Simulation summary

With r2SCAN+SOC, we obtain for electrons in BaSrPdO3 in C2/m (remark: The undoped crystal's own electrons and holes change the coefficient by 10 μV/K or more up to 10¹⁹ per cm³ at 600 K and up to 10¹⁹ at 900 K, and the second set's often at heavier doping and lower temperature too. Those values hang on the gap, and on giving electrons and holes the same relaxation time. r2SCAN usually makes a gap too narrow. HSE06 gives these bands a gap of 2.01 eV) a highest power factor over relaxation time (300 K) of 26 ×10¹⁰ W/(m K² s), a highest power factor over relaxation time (600 K) of 50 ×10¹⁰ W/(m K² s) and a highest power factor over relaxation time (900 K) of 71 ×10¹⁰ W/(m K² s).

With PBEsol, we obtain for a neutral niobium vacancy (site 1 of 2) in monoclinic ordered Hf0.5Ti0.5NbO4 in No. 6 (24-site supercell, all Δμ = 0 relative to the elemental phases) a defect formation energy of 6.31 eV.

Calculations on rhombohedral Pb2CdSnSe4 in No. 166 with BEEF-vdW yield an energy of formation of -0.53 eV per atom.

Calculations on an oxygen vacancy in monoclinic Ca5ZnO6 in No. 12 (Wyckoff 8j, x = 0.24, y = 0.34, z = 0.75) with DD-RSH-CAM yield a transition level above valence band (+2/+1) of 3.76 eV, a transition level below conduction band (+2/+1) of 2.81 eV, a transition level above valence band (+1/0) of 4.49 eV and a transition level below conduction band (+1/0) of 2.08 eV.